Computed values

Task: estimate the GFN1-xTB (tight binding) result for Ti₃NbN₄ (Pm-3m).
Answer: unit-cell volume 68.05 Å³, number of formula units Z 1 and volume per atom 8.506 Å³

Q: What does PET-OMat-S (machine-learned potential) give for AuCuSnBi (P3m1)?
A: The volume of the conventional unit cell (Z = 1) is 91.71 Å³.

Q: What does EAM (force field) give for Co₄Ti₃Fe (Im-3m)?
A: The unit cell volume is 213.0 Å³, the number of atoms in the cell is 16 and the volume per atom is 13.31 Å³.

Task: estimate the r2SCAN+rVV10 result for In2CrTe6 (P-3m1).
Answer: volume of the conventional unit cell (9 atoms) 260.6 Å³

Q: What does r2SCAN give for Ag₂ZnSnS₄ (I-4)?
A: The volume of the unit cell is 367.7 Å³ and the number of formula units Z is 2.

Q: What does r2SCAN give for HfTi₄Ru (C2/m)?
A: The cell volume (Z = 2) is 204.6 Å³.

Q: What does HSE06 give for Li₂BaMg(PO₄)₂ (P-3)?
A: The cell volume V (Z = 1) is 156.2 Å³.

Q: What does HSE06+D3 give for Ce₁₅B₈N₂₅ (R-3c)?
A: The unit cell volume (hexagonal axes, Z = 6) is 3545 Å³.